Calculated properties

SevenNet-0 (machine-learned potential) run on Cd1 In1 Sr1 (space group Imm2) finished: highest zone-centre vibration of the computed cell = 108.9 cm⁻¹
r2SCAN+D3(BJ) run on CsRbCdZrO4 (space group I-4) finished: highest zone-centre vibration of the computed cell = 743.9 cm⁻¹